{"compound": "Hf5Ru4In", "space_group": "P4/mmm, #123", "system": "(101)-oriented surface, 9.4 Å thin film", "method": "WC", "work function [eV]": 3.4}
{"compound": "Ti2ON", "space_group": "P4/mmm, #123", "system": "(001)-oriented surface, top layer TiN, then TiO", "method": "DFT (r2SCAN)", "work function [eV]": 2.7}
{"compound": "Ta2Al", "space_group": "I41/amd, #141", "system": "(001)-oriented surface, 6.5 Å thin film", "method": "v2-sregTM", "work function [eV]": 4.6}
{"compound": "VCr2C", "space_group": "Cmcm, #63", "system": "(112)-oriented surface, spin-unpolarized", "method": "DFT (r2SCAN)", "work function [eV]": 4.5}
{"compound": "UFe2Si2", "space_group": "I4/mmm, #139", "system": "(001)-oriented surface, top layer U, then Si", "method": "DFT (r2SCAN)", "work function [eV]": 2.2}
{"compound": "Co2ZrIn", "space_group": "Fm-3m, #225", "system": "(311)-oriented surface", "method": "DFT (r2SCAN)", "work function [eV]": 4.0}
{"compound": "Y2FeGa8", "space_group": "P4/mmm", "system": "(100) surface, ending in Y2FeGa3 over 5 Ga", "method": "DFT (r2SCAN)", "work function [eV]": 3.5}
{"compound": "Ta6CN", "space_group": "P-31c, #163", "system": "(11-22)-oriented surface", "method": "DFT (r2SCAN)", "work function [eV]": 4.6}
{"compound": "LiSn4Se8", "space_group": "C2/m, #12", "system": "(22-3)-oriented surface", "method": "DFT (r2SCAN)", "work function [eV]": 5.0}
{"compound": "HgSbAs", "space_group": "R3m", "system": "(10-110) surface, ending in Sb over As", "method": "r2SCAN+rVV10", "work function [eV]": 4.5}
{"compound": "TaNb2Ru5", "space_group": "Pbam, #55", "system": "(100)-oriented surface, 10.8 Å thin film", "method": "DFT (PBEsol)", "work function [eV]": 4.3}
{"compound": "CoNi5", "space_group": "P4/mmm, #123", "system": "(100)-oriented surface, top layer 3 Ni, then CoNi2", "method": "DFT (r2SCAN)", "work function [eV]": 4.3}